RbBi2F7 (Cmm2) by PBE, averaged at 300 K → mean hole effective mass m_h* 1.33 m_0